DFT results

[DFT-PBE] TaHfGe₂Si₂ [C2, no. 5]: cell volume = 195.5 Å³, number of atoms in the cell = 12
[revTPSS] magnesium dibromide [P-3m1, no. 164] (remark: it relaxed far from the starting structure): cell volume (Z = 1) = 101.8 Å³
[DFT-r2SCAN] GaBi₆O₁₂ [R-3, no. 148]: cell volume (hexagonal axes) = 824.2 Å³, number of formula units Z = 3, volume per atom = 14.46 Å³
[DFT-r2SCAN] W₂BiErO₉ [Pnma, no. 62]: cell volume (52 atoms) = 705.6 Å³, volume per atom = 13.57 Å³